tetragonal RhNbCa (P4/nmm, no. 129) by r2SCAN+rVV10 → mean Bader basin volume (Ca) 17.6 Å³, mean Bader basin volume (Nb) 15.5 Å³, mean Bader basin volume (Rh) 29.2 Å³
orthorhombic Ni3Cu3Rh2 (Pmmm, no. 47), (1+1) SL by MS0 (remark: doubtful) → net magnetic moment 0.40 μB/atom
CoAl(110)/LiF(110) (rock salt type) interface by r2SCAN+rVV10 → spacing 2.35 Å
NaLaEuH6 (P3), 151Eu Mössbauer spectrum by r2SCAN → isomer shift against EuF3 (Eu) -10.0 mm/s, quadrupole coupling (Eu) -2.53 mm/s, field gradient Vzz (Eu) -2.01 ×10²¹ V/m², field gradient's asymmetry (Eu) 0.00
Sc3Ru2Al (P4/mmm) by PBEsol+DMFT → largest lasting moment of a d shell in the paramagnet 0.021 μB, largest instantaneous moment of a d shell 1.434 μB, mass enhancement of the quasiparticles 1.042
rhombohedral AlZnPS (R3m, no. 160) by r2SCAN → powder d 11.7 pm/V, largest d with pump and harmonic polarised alike 16.6 pm/V, Miller ratio 0.077 pm/V
PtAu4 (Cmmm) by r2SCAN → states at the Fermi level per eV per atom of its element (Pt 5d) 0.55, states at the Fermi level per eV per atom of its element (Au 5d) 0.10
tetragonal Sn2InPdBa (I4mm, no. 107) by r2SCAN → mean Bader charge (Ba) 1.25 e, mean Bader charge (Pd) -0.89 e, mean Bader charge (In) -0.09 e, mean Bader charge (Sn) -0.13 e